Formula & Symmetry & Case & Functional & Atomic volume [Å3/atom] \\
\hline
MoPd$_{7}$ intermetallic & P$\bar{6}$m2 & - & HSE06 hybrid DFT & 14.8 \\
barium lanthanum titanium oxide BaLa$_{2}$Ti$_{3}$O$_{10}$ & Cmcm & - & r2SCAN meta-GGA & 13.3 \\
CsVAs$_{2}$O$_{7}$ & C2 & (010) in-plane biaxial strain of +4.5% & r2SCAN meta-GGA & 19.7 \\
Mg$_{3}$Pd$_{2}$Al$_{9}$ intermetallic & Immm & - & r2SCAN meta-GGA & 17.4 \\
Ca4Ir2Zn3 & C2/m & - & r2SCAN meta-GGA & 23.3 \\
Ni$_{3}$Al$_{2}$Sn intermetallic & P$\bar{3}$m1 & - & HSE06 hybrid DFT & 12.9 \\
silver manganese chromium selenide Ag$_{2}$MnCr$_{2}$Se$_{6}$ & C2/m & - & r2SCAN meta-GGA & 21.5 \\
Pb$_{3}$CdS$_{2}$Se$_{2}$ & R3m & - & DFT-LDA & 24.9 \\
Cu6Si & Cmcm & - & r2SCAN meta-GGA & 11.5 \\
La2YRh3C6 & C2 & - & SevenNet-l3i5 (machine-learned potential) & 14.7 \\
barium niobium sulfide BaNbS$_{3}$ & P6$_{3}$/mmc & - & r2SCAN meta-GGA & 23.7 \\
titanium vanadium carbide Ti$_{2}$V$_{3}$C$_{4}$ & C2/m & pressure: 12 GPa & HISS & 9.5 \\